Simulation summary

Formula & Symmetry & Functional & Remark & Result \\
\hline
tetragonal Rh5Y2B2Sb & P4/mbm & GGA-PBEsol & - & unit-cell volume (Z = 2) 290.6 Å³ \\
orthorhombic TiAgCu4Co2 & Pmm2 & GGA-PBEsol & - & unit-cell volume (Z = 1) 97.98 Å³ \\
NaI2 & C2/m & GGA-PBEsol & - & unit-cell volume 457.2 Å³; number of atoms in the cell 12 \\
monoclinic CuPrSe2 & P21/c & r²SCAN & - & unit-cell volume (16 atoms) 366.1 Å³ \\
orthorhombic Rb6Fr2Te3Se & Fmm2 & HSE & - & unit-cell volume 2533 Å³; number of formula units Z 4 \\
orthorhombic AlIn3Sb4 & Pmm2 & RPBE & - & unit-cell volume 289.1 Å³; number of formula units Z 1; volume per atom 36.14 Å³ \\
wurtzite CdS & P63mc & DFT-LDA & - & unit-cell volume (Z = 2) 95.37 Å³; volume per atom 23.84 Å³ \\
monoclinic BiSr3O5 & P21/c & r²SCAN & - & unit-cell volume (Z = 8) 1241 Å³ \\
A15 Nb3Sn & Pm-3n & r²SCAN & - & unit-cell volume (8 atoms) 149.1 Å³ \\
tetragonal In3AlMn4 & I4/mmm & r²SCAN & - & unit-cell volume 277.2 Å³; number of formula units Z 2 \\
monoclinic VP2 & C2/m & PET-OMAD-S (machine-learned potential) & - & unit-cell volume (Z = 4) 159.0 Å³ \\
moganite (SiO2) & C2/c & BKS (force field) & doubtful & unit-cell volume 436.2 Å³; number of formula units Z 12 \\